- monoclinic IrFe4V (space group C2/m): r2SCAN + SOC spin magnetization 1.48 T
- orthorhombic Pt5RhV2 (space group Pbam): r2SCAN + SOC spin magnetization 0.20 T
- hexagonal ZnCo6As4 (space group P-6m2): r2SCAN + SOC spin magnetization 0.23 T
- CoMn2Te4 (space group Fd-3m): r2SCAN + SOC spin magnetization 0.34 T
- triclinic Cr3Mg2O8 (space group P-1): r2SCAN + SOC spin magnetization 0.52 T
- tetragonal PtPd4Fe4 (space group I4/mmm): r2SCAN + SOC spin magnetization 1.35 T
- orthorhombic Pd14NiMg (space group Amm2): r2SCAN + SOC spin magnetization 0.25 T
- MnNi3 (space group I4/mmm): r2SCAN + SOC spin magnetization 1.47 T [lab value: MnNi3 (Cu3Au(L1_2) type, ordered, Pm-3m): saturation magnetisation 1.09 T (extrapolated to 0 K, highest reported value)]
- monoclinic Pd6Ni2Ti (space group C2/m): r2SCAN + SOC spin magnetization 0.17 T
- tetragonal Pd14MnZr (space group P4/mmm): r2SCAN + SOC spin magnetization 0.27 T
- FeNi3Pt12 (space group P4/mmm): r2SCAN + SOC spin magnetization 0.50 T
- hexagonal BaCuCO3F2 (space group P6_3/m): r2SCAN + SOC spin magnetization 0.12 T
- monoclinic CrMnS4 (space group C2/m): r2SCAN + SOC spin magnetization 0.57 T
- orthorhombic Ni14CoMo (space group Amm2): r2SCAN + SOC spin magnetization 0.65 T
- tetragonal Co4Mn3Sb (space group I4/mmm): r2SCAN + SOC spin magnetization 1.65 T
- tetragonal Co4Si (space group I4/m): r2SCAN + SOC spin magnetization 1.38 T
- monoclinic Ag2CrO6P (space group C2/m): r2SCAN + SOC spin magnetization 0.10 T
- MnPd14Zn (space group Amm2): r2SCAN + SOC spin magnetization 0.40 T
- Fe4Rh5Pd2 (space group C2/m): r2SCAN + SOC spin magnetization 1.47 T